- cubic potassium fluoride [Fm-3m, No. 225]: LDA calculated smallest valence-to-conduction band gap at the same k-point 6.326 eV [experimental value: band gap 10.7 eV (rocksalt)]
- CsKWO4 [C2/m]: r2SCAN total magnetic moment per atom 0.0 μ_B/atom